First-principles data

| Crystal | Symmetry | Functional | Remark | Formation energy from the elements [eV per atom] |
|---|---|---|---|---|
| Sc<sub>2</sub>Zn | #63 | LDA | doubtful: it includes the strain energy of another functional's geometry | -0.24 |
| B<sub>3</sub>Al<sub>5</sub>As<sub>3</sub>Bi<sub>5</sub> | #160 | SOGGA | doubtful: it includes the strain energy of another functional's geometry | 0.39 |
| Pt<sub>2</sub>Zn<sub>2</sub>Si | #164 | BLYP | doubtful: it relaxed to a cell whose proportions differ from the given one's by over 8% | -0.46 |
| K<sub>2</sub>CdGeO<sub>4</sub> | #82 | r²SCAN | - | -1.76 |